DFT results

Task: estimate the r2SCAN result for VPuTlO6 in C2, monoclinic.
Answer: effective electron mass at 2° to the a direction 12 m0 and electron effective mass along b 17 m0

Q: What does r2SCAN give for CdAgSrF6 in C2, monoclinic?
A: The effective electron mass at 8° to the [101] direction is 8.4 m0 and the electron effective mass along b is 25 m0.

Task: estimate the r2SCAN+rVV10 result for C17H21N in P-1, triclinic.
Answer: effective electron mass at 10° to the a direction 4.1 m0 and electron effective mass at 11° from the b axis 12 m0

Q: What does r2SCAN give for X1-neodymium monosilicate?
A: The effective electron mass at 7° to the a* axis is 0.97 m0, the electron effective mass along b is 1.6 m0 and the conduction-band effective mass at 7° from the c axis is 3.2 m0.

Q: What does r2SCAN give for WTlSbO6 in Ima2, orthorhombic?
A: The electron effective mass along b is 1.7 m0, the effective mass of electrons along the crystallographic c axis is 2.5 m0 and the electron effective mass along a is 3.1 m0.

Task: estimate the r2SCAN result for Rb2TiI6O18 in R-3, rhombohedral.
Answer: electron effective mass in the ab plane 3.5 m0 and effective mass of electrons along the crystallographic c axis 6.3 m0

Task: estimate the r2SCAN+rVV10 result for CsCdAsSe3 in P21/c.
Answer: conduction-band effective mass at 9° from the c axis 1.2 m0, electron effective mass along b 2.4 m0 and effective electron mass at 9° to the a* axis 4.9 m0

Task: estimate the r2SCAN result for rubidium tellurate in C2/m, monoclinic.
Answer: effective electron mass at 14° to the [101] direction 0.60 m0, electron effective mass along b 0.63 m0 and effective electron mass at 16° to the [10−1] direction 0.64 m0